DFT results

Compound  Symmetry  experiment  Functional  Remark  Result
Sc3Fe  Cmcm  -  r2SCAN  -  density 3.81 g/cm³; energy above competing phases 80 meV/atom; cohesive energy 4.17 eV/atom; states at Fermi level 0.74 per eV per atom
84SiO2–16SrO glass (mol%)  -  -  r2SCAN+rVV10  a learned potential made the glass  density 2.68 g/cm³
Sc2GeSe4  Fd-3m, no. 227  -  r2SCAN+rVV10  -  density 4.46 g/cm³; energy above competing phases 88 meV/atom; cohesive energy 4.72 eV/atom
SrCa3Pd4P4  Pmm2, no. 25  -  r2SCAN  -  density 5.133 g/cm³; mean distance to the nearest neighbour 2.609 Å; lattice constant a 4.227 Å; lattice constant b 8.175 Å; lattice constant c 7.090 Å; mean distance from Ca to its 10 nearest neighbours 3.160 Å
Cs8NiAu8I15Br8  P1, no. 1  -  r2SCAN+rVV10  -  density 5.70 g/cm³; energy above competing phases 61 meV/atom; cohesive energy 2.74 eV/atom; states at Fermi level 0.18 per eV per atom
rhombohedral AlF3  -  density = 3.197 g/cm³ (293 K), cohesive energy = 5.35 eV per atom (heats of formation)  r2SCAN  -  density 3.25 g/cm³; energy above competing phases -3833 meV/atom; cohesive energy 5.43 eV/atom
Sb18Se53S29 glass  -  -  r2SCAN+rVV10  a learned potential made the glass  density 4.14 g/cm³
A15 Nb3Ge  -  density = 8.47 g/cm³ (β-W type, X-ray density)  r2SCAN  -  density 8.57 g/cm³; energy above competing phases 50 meV/atom; cohesive energy 6.11 eV/atom; states at Fermi level 1.33 per eV per atom
La2VN2  C2/m  -  r2SCAN  -  density 6.71 g/cm³
amorphous Sb20Se67Te13  -  -  r2SCAN+rVV10  -  density 5.066 g/cm³; mean bond length 2.595 Å
BaNi2SbAs  P4/nmm, no. 129  -  r2SCAN  -  density 7.31 g/cm³
YbPdIr  Imma, no. 74  -  r2SCAN  -  density 14.79 g/cm³; lattice constant b 5.343 Å; lattice constant c 7.743 Å; mean distance from Pd to its 6 nearest neighbours 2.676 Å
Ta2NbW5  Amm2, no. 38  -  r2SCAN  -  density 17.25 g/cm³; mean distance to the nearest neighbour 2.772 Å; lattice constant a 6.418 Å; lattice constant b 6.415 Å; lattice constant c 12.85 Å
Sr2CaWO6  P21/c  -  r2SCAN+rVV10  -  density 5.99 g/cm³; energy above competing phases -42 meV/atom; cohesive energy 6.27 eV/atom
Na2PtCuSn2  P21/m, no. 11  -  r2SCAN  -  density 7.06 g/cm³; energy above competing phases 40 meV/atom; cohesive energy 3.36 eV/atom; states at Fermi level 0.29 per eV per atom
69.8ZnO–26GeO2–4.2Ga2O3 glass (mol%)  -  -  r2SCAN+rVV10  a learned potential made the glass  density 5.07 g/cm³